{"formula": "LiB5O7(OH)2", "sg": "P21/c", "xc": "r²SCAN shifted to the HSE06 gap", "n(0)": 1.51, "electronic part of the relative permittivity (ε_el)": 2.29, "real part of the complex refractive index at 589 nm": 1.52, "Δn (long-wavelength limit)": 0.072, "optical anisotropy Δn (589 nm)": 0.074, "V-number": 84}